Computed values

Calculations on Y3Rh2PdSn3 [P-62m] with r2SCAN meta-GGA yield a DOS at E_F with SOC of 0.39 per eV per atom.
Calculations on CaPtP [P-6m2] with r2SCAN meta-GGA yield a DOS at E_F with SOC of 0.43 per eV per atom and a cohesive energy E_c including the spin-orbit interaction of 4.78 eV/atom.
Calculations on MnSeI [Pmmn] with r2SCAN+rVV10 yield a DOS at E_F with SOC of 0.66 per eV per atom.
With r2SCAN meta-GGA, we obtain for low-temperature Ni3Sn2 a DOS at E_F with SOC of 0.58 per eV per atom.
Calculations on Ta4CuGe [P4/mcc] with r2SCAN meta-GGA yield a DOS at E_F with SOC of 0.80 per eV per atom.
With r2SCAN meta-GGA, we obtain for Sc2Pd8Au [C2/m] a DOS at E_F with SOC of 0.37 per eV per atom.
With r2SCAN meta-GGA, we obtain for Th2Os2Si2C [C2/m] a DOS at E_F with SOC of 0.61 per eV per atom.
Calculations on Mn2PtN [Pmmn] with r2SCAN meta-GGA yield a DOS at E_F with SOC of 0.31 per eV per atom and a cohesive energy E_c including the spin-orbit interaction of 4.65 eV/atom.
With r2SCAN meta-GGA, we obtain for CaPd4Pt2 [I4/mmm] a DOS at E_F with SOC of 0.83 per eV per atom.
With r2SCAN meta-GGA, we obtain for Ba3Co2Sn7 [Cmmm] a DOS at E_F with SOC of 0.60 per eV per atom.
Calculations on Pd5Sb [C2/m] with r2SCAN meta-GGA yield a DOS at E_F with SOC of 0.50 per eV per atom.
Calculations on TiVSb [Pmmn] with r2SCAN meta-GGA yield a DOS at E_F with SOC of 0.41 per eV per atom.
Calculations on BaPt3P3 [Pm-3n] with r2SCAN meta-GGA yield a DOS at E_F with SOC of 0.60 per eV per atom.
Calculations on Rb2HgPuO6 [C2/m] with r2SCAN meta-GGA yield a DOS at E_F with SOC of 0.41 per eV per atom.
Calculations on NbW3 [Immm] with r2SCAN meta-GGA yield a DOS at E_F with SOC of 0.38 per eV per atom and a cohesive energy E_c including the spin-orbit interaction of 7.33 eV/atom.
Calculations on WRh5Ir4 [P1] with r2SCAN meta-GGA yield a DOS at E_F with SOC of 0.96 per eV per atom and a cohesive energy E_c including the spin-orbit interaction of 6.07 eV/atom.
Calculations on Ba2ScPd4Sb3 [P-4m2] with r2SCAN meta-GGA yield a DOS at E_F with SOC of 0.49 per eV per atom.
Calculations on K2CoI5 [I4mm] with r2SCAN+U+rVV10 yield a DOS at E_F with SOC of 0.14 per eV per atom.
With r2SCAN meta-GGA, we obtain for Ta6PtIn [Pm-3] a DOS at E_F with SOC of 1.11 per eV per atom.
With r2SCAN meta-GGA, we obtain for V2Pt9Ag [P4/mmm] a DOS at E_F with SOC of 0.90 per eV per atom.
With r2SCAN meta-GGA, we obtain for Ta4SiSe8 [F-43m] a DOS at E_F with SOC of 0.60 per eV per atom.
With r2SCAN meta-GGA, we obtain for Ca2IrCuAl4 [Amm2] a DOS at E_F with SOC of 0.39 per eV per atom and a cohesive energy E_c including the spin-orbit interaction of 4.17 eV/atom.
Calculations on La2Ir12P7 [P-6] with r2SCAN meta-GGA yield a DOS at E_F with SOC of 0.49 per eV per atom and a cohesive energy E_c including the spin-orbit interaction of 5.80 eV/atom.
Calculations on Hf4FeBi2 [I4/mcm] with r2SCAN meta-GGA yield a DOS at E_F with SOC of 0.56 per eV per atom.
With r2SCAN meta-GGA, we obtain for LaIr2P [Cmcm] a DOS at E_F with SOC of 0.34 per eV per atom and a cohesive energy E_c including the spin-orbit interaction of 6.05 eV/atom.
With r2SCAN meta-GGA, we obtain for MgHfAuZn [F-43m] a DOS at E_F with SOC of 0.35 per eV per atom.
With r2SCAN meta-GGA, we obtain for HfZrCu [Cmcm] a DOS at E_F with SOC of 0.49 per eV per atom and a cohesive energy E_c including the spin-orbit interaction of 5.31 eV/atom.
Calculations on MoIr2Al8 [Immm] with r2SCAN meta-GGA yield a DOS at E_F with SOC of 0.12 per eV per atom.
With r2SCAN+rVV10, we obtain for Re2BrCl8 [C2/m] a DOS at E_F with SOC of 0.44 per eV per atom.
With r2SCAN meta-GGA, we obtain for SrPtZn2 [Cmcm] a DOS at E_F with SOC of 0.46 per eV per atom.
With r2SCAN+rVV10, we obtain for La2Sn3Bi3 [Pmmm] a DOS at E_F with SOC of 0.74 per eV per atom.
With r2SCAN meta-GGA, we obtain for SrLa2Au2 [P4/mbm] a DOS at E_F with SOC of 1.14 per eV per atom.